| formula | space group | theory | result |
|---|---|---|---|
| Co₂₀FeRe₂B₆ | Fm3̄m | PBE | volume of the unit cell 1137 Å³; number of formula units Z 4; volume per atom 9.800 Å³ |
| Li₂O | Fm3̄m | PBE | unit cell volume 99.43 Å³; number of atoms in the cell 12; volume per atom 8.286 Å³ |
| GaAl2BN4 | Fmm2 | PET-MAD-S 1.6 (machine-learned potential) | volume of the conventional unit cell 602.1 Å³; number of formula units Z 8 |
| Hf₃Ge₂ | P4/mbm | PBEsol | unit-cell volume 183.2 Å³; number of atoms in the cell 10 |
| In₂S₂Se | Imm2 | PBEsol | unit cell volume (10 atoms) 264.9 Å³ |
| Sn₂GeSe₃ | P3̄m1 | PBE | unit cell volume (6 atoms) 155.6 Å³; volume per atom 25.93 Å³ |
| SnTiBa₂O₆ | Amm2 | HSE06 | unit cell volume (Z = 2) 270.7 Å³; volume per atom 13.53 Å³ |
| ordered LiSr₀.₅Ca₀.₅Bi | P3̄m1 | PBEsol | cell volume 160.5 Å³; number of atoms in the cell 6 |
| Ga₃Pd₂Mg₂ | C2/m | r2SCAN | unit-cell volume (Z = 2) 237.3 Å³ |
| TaNa₃Se₃S | Cm | HISS | unit cell volume (Z = 2) 499.4 Å³ |
| MnW₃Hf₂ | R3̄m | AM05 | volume of the conventional unit cell (hexagonal axes) 299.0 Å³; number of atoms in the cell 18 |
| AuAg3 | Pmmn | PET-OMat-S (machine-learned potential) | unit cell volume 142.6 Å³; number of formula units Z 2 |